Calculated properties

Within r2SCAN with HSE06 band edges, the v_Si defect in Ba3O5Si (I4/mcm) (Δμ at the growth limit of lowest defect ΔH_f) (remark: further charges may be stable) is found to have a ΔE_f(q = +2) with the Fermi energy at the VBM of 1.64 eV, a ΔE_f(q = +1) with the Fermi energy at the VBM of 2.21 eV, a ΔE_f(q = 0) with the Fermi energy at the VBM of 3.51 eV, a ΔE_f(q = -1) with the Fermi energy at the VBM of 5.02 eV, a ΔE_f(q = -2) with the Fermi energy at the VBM of 6.52 eV and a ΔE_f(q = -3) with the Fermi energy at the VBM of 8.16 eV. Ge2IrRu (Pmc21) was studied in r²SCAN, where its elastic constant C44 equals 93.1 GPa, its elastic constant C55 equals 121 GPa and its elastic constant C66 equals 104 GPa. Within r²SCAN, Hf3Ir5 (Cmmm) is found to have a ⟨V_Bader⟩(Hf) of 11.6 Å3 and a ⟨V_Bader⟩(Ir) of 19.2 Å3. Within r²SCAN, Co2Ta2Zn (P4/mbm) is found to have an abs(m_spin) on Co (SOC) of 0.73 μB. Within r²SCAN, AgBiS4Sn2 (P2/m) is found to have a plasma frequency ω_p of 1.03 eV, a square root of the mean-square Fermi velocity of 4.15 ×10⁵ m/s, a ρ·λ of 218 ×10⁻¹⁶ Ω m², a lowest Drude plasma frequency of 0.90 eV, a plasma frequency along the direction where it is highest of 1.16 eV and an electrical resistivity times electron mean free path (ρ·λ) for transport along the best axis of 188 ×10⁻¹⁶ Ω m². Within PBEsol, Al5PtTaTi (Pmm2) is found to have a room-temperature resistivity of 27.3 μΩ·cm. Within r²SCAN, the (10-10) SnYb2 surface (P63/mmc) (YbSn-terminated, with 2 Yb beneath) is found to have an out-of-plane displacement of outer ytterbium atoms (positive away from the slab centre) of 0.19 Å and an out-of-plane displacement of outer tin atoms (positive away from the slab centre) of -0.11 Å. Al3Ni2Y (Cmcm) was studied in r²SCAN, where its electric field gradient V_zz at Y equals -4.58 ×10²¹ V/m², its asymmetry parameter η of the Y EFG tensor equals 0.31, its electric field gradient V_zz at Ni equals -2.13 ×10²¹ V/m², its asymmetry parameter η of the Ni EFG tensor equals 0.31, its modulus of the nickel nuclear quadrupole coupling e²Qq/h equals 8.33 MHz and its Ni NQR frequency ν_NQR (highest line) equals 4.23 MHz. HgMgS2 (Pmmn) (lattice fixed to that of MgCdS2) was studied in HSE06, where its computed minimum direct energy gap equals 1.058 eV. Within r²SCAN, B6Ba7O18Ti (R-3) is found to have a ΔE_hull of 0.0 meV/atom, a cohesive energy per atom of 6.40 eV/atom and a ρ_calc of 4.80 g/cm³. The Al_Zr–Ge_Zr complex in monoclinic O2Zr (P21/c) was studied in r²SCAN, where its metastable (-/2-) CTL above the VBM equals 3.38 eV and its metastable (2-/3-) CTL above the VBM equals 2.89 eV. Cd2TeS (R3m) was studied in r2SCAN+rVV10, where its net magnetic moment μ equals 0.00 μB/atom. MgHg4O5 (I4/m) (on the lattice of MgCd4O5) was studied in SevenNet-l3i5 (machine-learned potential), where its lowest optical phonon frequency at Γ (imaginary shown as negative) equals -92.69 cm⁻¹. AgSTl (Pnma) was studied in HSE06 + SOC, where its intrinsic electrical conductivity in the a direction divided by the relaxation time at 600 K equals 0.00015 ×10¹⁸ per Ω m s, its intrinsic electrical conductivity in the a direction divided by the relaxation time at 900 K equals 0.0066 ×10¹⁸ per Ω m s, its undoped electrical conductivity over relaxation time along the b axis at 600 K equals 0.00066 ×10¹⁸ per Ω m s, its undoped electrical conductivity over relaxation time along the b axis at 900 K equals 0.028 ×10¹⁸ per Ω m s, its intrinsic electrical conductivity in the c direction divided by the relaxation time at 600 K equals 0.00040 ×10¹⁸ per Ω m s and its intrinsic electrical conductivity in the c direction divided by the relaxation time at 900 K equals 0.016 ×10¹⁸ per Ω m s. Within AM05, BaLu2O3 (P-3m1) is found to have a cell volume per atom of 15.0 Å³/atom. BaSrSnS4 (Ama2) was studied in BEEF-vdW, where its cell volume per atom equals 29.9 Å³/atom. CoFeP2 (Pmn21) was studied in r²SCAN, where its compression modulus equals 217 GPa. B6Ba3F2O11 (P21) was studied in r2SCAN+rVV10, where its heat of formation equals -3.09 eV/atom. La3IrIn3Ge2 (P-62m) was studied in r²SCAN, where its DOS at the Fermi level (SOC included) equals 0.26 per eV per atom. La3Pd9PtB2 (P-3m1) was studied in r²SCAN, where its La 5d contribution to N(E_F) in states per eV per La atom equals 0.38, its La 4f contribution to N(E_F) in states per eV per La atom equals 0.043, its Pd 4d contribution to N(E_F) in states per eV per Pd atom equals 0.12, its Pt 5d contribution to N(E_F) in states per eV per Pt atom equals 0.31 and its B 2p contribution to N(E_F) in states per eV per B atom equals 0.38. InNRuSr2 (P4/mmm) was studied in r²SCAN, where its compression modulus equals 69 GPa. Within HSE06, Cu3Sn4 (C2/m) (lattice fixed to that of Au3Sn4) is found to have a computed electronic band gap of 0.00 eV. Within r2SCAN+U+rVV10, CaCl6CsTi (C2) is found to have a computed electronic band gap of 1.79 eV. NbO6Ti2 (P-31m) was studied in r2SCAN+U, where its maximum local spin magnetic moment μ_spin within a sphere equals 0.32 μB.